First-principles data

bismuth orthotantalate in I4$_{1}$/a, No. 88 by MACE-MPA-0 (machine-learned potential) -> conventional cell volume 327.4 Å³, number of atoms in the cell 24, volume per atom 13.64 Å³
CuAl$_{2}$ in Immm, No. 71 by PBE+D3(BJ) -> conventional cell volume 84.44 Å³, number of formula units Z 2, volume per atom 14.07 Å³
Zr3SiO4 in Imm2 by PET-OMat-S (machine-learned potential) -> conventional cell volume (Z = 2) 203.2 Å³
Hg$_{2}$SrF$_{6}$ in Immm, No. 71 by DFT (r2SCAN) -> conventional cell volume 267.7 Å³, number of atoms in the cell 18
platinum digermanide in Fm$\bar{3}$m, No. 225 by HSE03 -> conventional cell volume (12 atoms) 217.4 Å³, volume per atom 18.11 Å³
InPtTiLi in F$\bar{4}$3m, No. 216 by DFT-LDA -> conventional cell volume (16 atoms) 241.5 Å³
SrAuP in I-4m2 by HISS -> conventional cell volume 278.3 Å³, number of formula units Z 4
Fe2Ga3Al5 in P4/mmm by DFT (r2SCAN) -> conventional cell volume 158.4 Å³, number of atoms in the cell 10
Mg3Hg2Te5 in R3m by PET-MAD-S 1.6 (machine-learned potential) -> conventional cell volume (hexagonal axes, 30 atoms) 1034 Å³
RuNi$_{3}$Nb$_{8}$ in C2/m, No. 12 by DFT (PBEsol) -> conventional cell volume 369.9 Å³, number of atoms in the cell 24
Ga$_{4}$Ba$_{5}$Se$_{10}$ in C2, No. 5 by DFT (r2SCAN) -> conventional cell volume (Z = 2) 1154 Å³
NiMgSi in P4/nmm, No. 129 by AM05 -> conventional cell volume (Z = 2) 89.23 Å³
HfSnSi$_{2}$O$_{8}$ in P2/m, No. 10 by r2SCAN+rVV10 -> conventional cell volume (12 atoms) 119.2 Å³
W$_{3}$Ta in R$\bar{3}$m, No. 166 by DFT (PBE) -> conventional cell volume (hexagonal axes) 609.3 Å³, number of atoms in the cell 36
K2Se in Fdd2 by DFT (r2SCAN) -> conventional cell volume 859.4 Å³, number of formula units Z 8
Sn$_{2}$CGe in P$\bar{4}$m2, No. 115 by PET-OMAD-S (machine-learned potential) -> conventional cell volume 172.1 Å³, number of formula units Z 2, volume per atom 21.52 Å³
GaInO$_{3}$ in R$\bar{3}$, No. 148 by DFT (r2SCAN) -> conventional cell volume (hexagonal axes, Z = 6) 333.8 Å³, volume per atom 11.13 Å³
PdIrRaSe$_{6}$ in P$\bar{6}$m2, No. 187 by DFT (PBEsol) -> conventional cell volume 238.5 Å³, number of atoms in the cell 9, volume per atom 26.50 Å³
ScY$_{2}$ZnC in P4/mmm, No. 123 by hybrid DFT (HSE06) -> conventional cell volume (Z = 1) 108.1 Å³, volume per atom 21.63 Å³
BiLuO$_{2}$ in R$\bar{3}$m, No. 166 by DFT (PBEsol) -> conventional cell volume (hexagonal axes) 208.0 Å³, number of formula units Z 3, volume per atom 17.33 Å³
RhCoNb$_{10}$ in C2/m, No. 12 by hybrid DFT (HSE06) -> conventional cell volume (Z = 2) 401.4 Å³
AgSrP in P6$_{3}$/mmc, No. 194 by r2SCAN+rVV10 -> conventional cell volume 137.7 Å³, number of formula units Z 2
Rh$_{6}$Zr$_{2}$B in Fm$\bar{3}$m, No. 225 by PET-MAD-S 1.6 (machine-learned potential) -> conventional cell volume 515.4 Å³, number of formula units Z 4
D022 hafnium trialuminide in I4/mmm, No. 139 by r2SCAN+rVV10 -> conventional cell volume (8 atoms) 135.4 Å³, volume per atom 16.93 Å³
NiGa2Se4 in I-4 by vdW-DF2 -> conventional cell volume (Z = 2) 368.0 Å³, volume per atom 26.28 Å³
AgAuAs2O4 in Pm by r2SCAN+D3(BJ) -> conventional cell volume 242.1 Å³, number of atoms in the cell 16
BiPt$_{16}$Sb in C2/m, No. 12 by DFT (PBEsol) -> conventional cell volume 567.4 Å³, number of formula units Z 2
BaPbF2ClI in Pm by SevenNet-l3i5+D3(BJ) (machine-learned potential) -> conventional cell volume (12 atoms) 303.3 Å³, volume per atom 25.27 Å³
Na2HfWO6 in C2 by PET-OMat-S (machine-learned potential) -> conventional cell volume 283.2 Å³, number of atoms in the cell 20, volume per atom 14.16 Å³
GaIrFe$_{6}$ in R$\bar{3}$m, No. 166 by HSE12 -> conventional cell volume (hexagonal axes, Z = 3) 316.7 Å³
Nb$_{3}$Zr$_{3}$C$_{4}$ in P3m1, No. 156 by DFT (PBEsol) -> conventional cell volume 141.8 Å³, number of atoms in the cell 10
V$_{6}$Ti$_{2}$C$_{4}$AsP$_{3}$ in Cm, No. 8 by SevenNet-0 (machine-learned potential) -> conventional cell volume 376.4 Å³, number of atoms in the cell 32